Calculated properties

[r2SCAN+rVV10] BaSr3Zn4Sn19 in R3m, temperature: 300: lattice thermal conductivity along the c axis at room temperature (BTE, r2SCAN) = 0.35 W/(m K)